Computed values

Ca2MgTl3 (space group P-3m1, trigonal), wavelength: 555, thickness: 10 by PBEsol, for the best-conducting or the mean polarisation → energy of the lowest plasmon for the best-conducting or the mean polarisation 10.27 eV
post-perovskite NaIrO3, wavelength: 633, thickness: 10 by PBEsol, for the best-conducting or the mean polarisation → energy of the lowest plasmon for the best-conducting or the mean polarisation 1.75 eV
LuAlB4 (space group Cmmm, orthorhombic) by r2SCAN, for the best-conducting or the mean polarisation → energy of the lowest plasmon for the best-conducting or the mean polarisation 20.24 eV
K3RhAs (space group P4/nmm, tetragonal) by r2SCAN, for the best-conducting or the mean polarisation → energy of the lowest plasmon for the best-conducting or the mean polarisation 5.02 eV
beta-diniobium carbide (space group P-31m, trigonal) by r2SCAN, for the best-conducting or the mean polarisation (remark: above a zero of ε1 at 1.21 eV that is too damped to count) → energy of the lowest plasmon for the best-conducting or the mean polarisation 21.80 eV
β-LiSn (space group I41/amd) by r2SCAN, for the best-conducting or the mean polarisation → energy of the lowest plasmon for the best-conducting or the mean polarisation 13.08 eV
Y5IrTe4 (space group R-3m, rhombohedral) by r2SCAN+rVV10, for the best-conducting or the mean polarisation (remark: above a zero of ε1 at 1.77 eV that is too damped to count) → energy of the lowest plasmon for the best-conducting or the mean polarisation 15.79 eV
NaSrPo3 (space group Cmcm) by r2SCAN+rVV10, for the best-conducting or the mean polarisation → energy of the lowest plasmon for the best-conducting or the mean polarisation 2.58 eV
Sc2OCl2 (space group R-3m) by r2SCAN+rVV10, for the best-conducting or the mean polarisation → energy of the lowest plasmon for the best-conducting or the mean polarisation 0.43 eV
MgVPt2 (space group P4/mmm, tetragonal) by r2SCAN, for the best-conducting or the mean polarisation → energy of the lowest plasmon for the best-conducting or the mean polarisation 10.82 eV
CaMgGa6B2 (space group P3m1, trigonal) by r2SCAN, for the best-conducting or the mean polarisation → energy of the lowest plasmon for the best-conducting or the mean polarisation 14.21 eV
ScIrSn4 (space group P4/nbm) by r2SCAN, for the best-conducting or the mean polarisation → energy of the lowest plasmon for the best-conducting or the mean polarisation 15.42 eV